{"formula": "orthorhombic protactinium vanadium oxide PaVO4", "sg": "No. 65", "xc": "DFT (r2SCAN)", "site moments (Pa) [μB]": 0.05, "site moments (V) [μB]": 1.49}
{"formula": "triclinic Cr1 P4 Si4", "sg": "No. 1", "xc": "DFT (r2SCAN)", "site moments (Cr) [μB]": 2.13}
{"formula": "tetragonal Mn-Pd-Bi compound MnPd6Bi", "sg": "No. 123", "xc": "DFT (r2SCAN)", "site moments (Mn) [μB]": 4.24}
{"formula": "Li3LaCe2S6", "sg": "C2/m", "xc": "DFT (r2SCAN)", "site moments (Ce) [μB]": 0.99}
{"formula": "Zr4Fe3Al16", "sg": "P4/mmm", "xc": "DFT (r2SCAN)", "site moments (Zr) [μB]": 0.00}
{"formula": "tetragonal iron palladium antimonide FePd12Sb3", "sg": "No. 123", "xc": "DFT (r2SCAN)", "site moments (Fe) [μB]": 3.59}
{"formula": "tetragonal Zr-Fe-Co compound Zr2FeCo", "sg": "No. 123", "xc": "DFT (r2SCAN)", "site moments (Zr) [μB]": -0.39, "site moments (Fe) [μB]": 1.53, "site moments (Co) [μB]": 1.39}
{"formula": "rhombohedral As3 Au1 Te4 Y8", "sg": "No. 166", "xc": "r2SCAN+rVV10", "site moments (Au) [μB]": 0.05}
{"formula": "tetragonal Ni-Ga-Al compound Ni12Ga3Al", "sg": "No. 123", "xc": "DFT (r2SCAN)", "site moments (Al) [μB]": -0.03}
{"formula": "cubic Nb-In-Sn compound Nb6InSn", "sg": "No. 200", "xc": "DFT (r2SCAN)", "site moments (Nb) [μB]": 0.10}
{"formula": "TiNbMn2", "sg": "Fm-3m", "xc": "DFT (r2SCAN)", "site moments (Ti) [μB]": -0.43, "site moments (Nb) [μB]": -0.31, "site moments (Mn) [μB]": 0.82}
{"formula": "triclinic copper chromium oxide CuCrO3", "sg": "No. 2", "xc": "r2SCAN+U", "site moments (Cu) [μB]": -0.65, "site moments (Cr) [μB]": 1.65}
{"formula": "cubic Rh-Fe-Al compound Rh2FeAl", "sg": "No. 225", "xc": "DFT (r2SCAN)", "site moments (Rh) [μB]": 0.60, "site moments (Fe) [μB]": 3.44}
{"formula": "monoclinic potassium copper vanadium chloride K2CuVCl6", "sg": "No. 5", "xc": "r2SCAN+U+rVV10", "site moments (Cu) [μB]": -0.08, "site moments (V) [μB]": 1.81}
{"formula": "tetragonal Br5 Cl1 Cs2 Pa1", "sg": "No. 107", "xc": "r2SCAN+rVV10", "site moments (Pa) [μB]": 0.93}
{"formula": "tetragonal magnesium iron rhodium silicide Mg2FeRh5Si2", "sg": "No. 127", "xc": "DFT (r2SCAN)", "site moments (Fe) [μB]": 3.47}
{"formula": "monoclinic I2 S3 U2", "sg": "No. 12", "xc": "r2SCAN+rVV10", "site moments (U) [μB]": 1.91, "site moments (I) [μB]": -0.05}
{"formula": "monoclinic potassium protactinium plutonium selenide K3PaPu2Se6", "sg": "No. 12", "xc": "r2SCAN+rVV10", "site moments (Pa) [μB]": 1.10, "site moments (Pu) [μB]": 5.10}
{"formula": "tetragonal As1 Ge1 Ni1 Zr1", "sg": "No. 129", "xc": "DFT (r2SCAN)", "site moments (Ni) [μB]": 0.31}
{"formula": "Ni5Ir2Ga", "sg": "Fmmm", "xc": "DFT (r2SCAN)", "site moments (Ir) [μB]": 0.59}
{"formula": "KCrP2O5S2", "sg": "C2", "xc": "DFT (r2SCAN)", "site moments (Cr) [μB]": 2.45}
{"formula": "monoclinic copper palladium fluoride CuPdF4", "sg": "No. 14", "xc": "r2SCAN+rVV10", "site moments (Cu) [μB]": 0.71, "site moments (Pd) [μB]": 0.05}
{"formula": "orthorhombic potassium plutonium chloride K2PuCl5", "sg": "No. 62", "xc": "r2SCAN+rVV10", "site moments (Pu) [μB]": 4.72}
{"formula": "cubic Sc-Ni-Sn compound Sc12Ni6Sn", "sg": "No. 204", "xc": "DFT (r2SCAN)", "site moments (Sc) [μB]": 0.04, "site moments (Ni) [μB]": 0.04}